According to r²SCAN, Sr3Pd7Pt2 in R-3m has an average Bader volume per Sr atom of 17.7 Å3, an average Bader volume per Pd atom of 19.9 Å3 and an average Bader volume per Pt atom of 20.3 Å3.